Computed values

CuPdPtCo2Si (space group #115), (4,4) superlattice | BEEF-vdW | mean density of states in a window of roughly ±0.4 eV centred on EF: 0.965 states/eV per atom | spin polarization near EF: -62.83 % | largest local magnetic moment (spin contribution): 1.913 μB
Np3Na2RbS8 (space group #8) | r²SCAN+rVV10 | formation energy from the elements: -1.57 eV atom⁻¹